First-principles data

r2SCAN+U+rVV10 run on Br₆CoK₃ (space group P2₁/c) finished: V/N = 32 Å^3/atom
r2SCAN with HSE06 band edges run on Br₄Li₂Mg (space group Cmmm), copper incorporated on the magnesium sublattice finished: (0/+) thermodynamic transition level above the valence band edge = 0.98 eV, donor ionization energy (0/+) = 4.82 eV, acceptor ionization energy (-/0) = 2.52 eV, (-/0) thermodynamic transition level below the conduction band edge = 3.28 eV, (3-/-) thermodynamic transition level above the valence band edge = 5.57 eV, (3-/-) thermodynamic transition level below the conduction band edge = 0.23 eV
DFT-r2SCAN run on Ge₂IrSc₃Zn₃ (space group P-62m) finished: V/N = 17 Å^3/atom
revPBE+D3 run on Ga₂O₄Sr (space group P2₁/c) finished: static relative permittivity = 11; vs experiment: static permittivity 9.2 (ceramic, microwave frequency, sintered at 1275 C)
r2SCAN+rVV10 run on I₆InLu (space group C2) finished: conduction-band effective mass = 1.50 m_e
DFT-r2SCAN run on LiNi₂Si (space group Fm-3m) finished: net spin moment = 0.0 Bohr magnetons per atom
DFT-r2SCAN run on CsO₄PbV (space group P2₁/m) finished: V/N = 21 Å^3/atom
r2SCAN+rVV10 run on ordered Cs₀.₇₅K₀.₂₅I (space group Cmmm) finished: 5p-projected electron count per Cs site in the occupied bands = 6.0, DOS-weighted average of E − E_VBM over occupied Cs 5p states = -6.84 eV, 3p-projected electron count per K site in the occupied bands = 6.0, DOS-weighted average of E − E_VBM over occupied K 3p states = -12.40 eV, 5p-projected electron count per I site in the occupied bands = 5.8, DOS-weighted average of E − E_VBM over occupied I 5p states = -0.39 eV
DFT-r2SCAN run on LiCuF6 (space group C2/c) finished: electron effective mass along an axis tilted 3 degrees from [10−1] = 0.77 m_e, electron effective mass along an axis tilted 7 degrees from [101] = 2.0 m_e, electron effective mass along [010] = 11 m_e
DFT-r2SCAN run on BaIn₂Mg (space group R-3m) finished: electric field gradient V_zz at Ba = -1.96 ×10²¹ V/m², electric field gradient asymmetry η at the barium nucleus = 0.00, Ba quadrupolar coupling constant C_Q (absolute value) = 11.2 MHz, max. NQR freq. (Ba) = 5.59 MHz, electric field gradient V_zz at Mg = 1.63 ×10²¹ V/m², electric field gradient asymmetry η at the magnesium nucleus = 0.00
DFT-r2SCAN run on CsRhSe₂ (space group P-3m1), neutral rhodium self-interstitial, 36-atom simulation cell, with respect to the elemental phases finished: defect formation enthalpy ΔH_f = 2.5 eV
r2SCAN with HSE06 band edges run on CdBeS2 (space group Pna21), interstitial Cd finished: full width at half maximum of the emission band at 300 K for hole capture at charge +1 = 0.42 eV